First-principles data

We ran a learned potential, quasi-harmonic to first order, at constant pressure, on a structure that the potential relaxed and DFT didn't on NaHoIn6 (P4/mmm) and found that its heat capacity at constant pressure at 300 K by a learned potential is 205.6 J/(mol K). When Ta5Ga3 (I4/mcm) is calculated with a learned potential, quasi-harmonic to first order, at constant pressure, on a structure that the potential relaxed and DFT didn't, the heat capacity at constant pressure at 300 K by a learned potential is 192.0 J/(mol K). When Zr5BSb3 (P6_3/mcm) is calculated with a learned potential, quasi-harmonic to first order, at constant pressure, on a structure that the potential relaxed and DFT didn't, the heat capacity at constant pressure at 300 K by a learned potential is 207.9 J/(mol K). We ran a learned potential, quasi-harmonic to first order, at constant pressure, on a structure that the potential relaxed and DFT didn't on Hf2Zr3Ir3N (P63/mcm) and found that its heat capacity at constant pressure at 300 K by a learned potential is 211.5 J/(mol K). We ran PET-OMat, quasi-harmonic to first order, at constant pressure, on a structure that the potential relaxed and DFT didn't on Dy2Ni2As (P6_3/mmc) and found that its heat capacity at constant pressure at 300 K by a learned potential is 121.0 J/(mol K). We ran a learned potential, quasi-harmonic to first order, at constant pressure, on a structure that the potential relaxed and DFT didn't on Dy3Rh2PdBi3 (P-62m) and found that its heat capacity at constant pressure at 300 K by a learned potential is 225.9 J/(mol K). We ran PET-OMat, quasi-harmonic to first order, at constant pressure, on a structure that the potential relaxed and DFT didn't on LaRhSi2B (I4mm) and found that its heat capacity at constant pressure at 300 K by a learned potential is 115.5 J/(mol K). When LuCo4B4 (P42/n) is calculated with a learned potential, quasi-harmonic to first order, at constant pressure, on a structure that the potential relaxed and DFT didn't, the heat capacity at constant pressure at 300 K by a learned potential is 171.9 J/(mol K). When BeSi2As2 (I41/amd) is calculated with PET-OMat, quasi-harmonic to first order, at constant pressure (on a structure that the potential relaxed and DFT didn't), the heat capacity at constant pressure at 300 K by a learned potential is 103.0 J/(mol K). When Ni3InAs (P-6m2) is calculated with a learned potential, quasi-harmonic to first order, at constant pressure, on a structure that the potential relaxed and DFT didn't, the heat capacity at constant pressure at 300 K by a learned potential is 121.5 J/(mol K). We ran PET-OMat, quasi-harmonic to first order, at constant pressure (on a structure that the potential relaxed and DFT didn't) on CeNiAl2 (Cmcm) and found that its heat capacity at constant pressure at 300 K by a learned potential is 92.8 J/(mol K). When MgZn2 (P6/mmm) is calculated with a learned potential, quasi-harmonic to first order, at constant pressure, on a structure that the potential relaxed and DFT didn't, the heat capacity at constant pressure at 300 K by a learned potential is 74.4 J/(mol K). In experiments on MgZn2 (P63/mmc), the heat capacity is 75 J/(mol K) (290 to 373 K, mean over 17-100 C).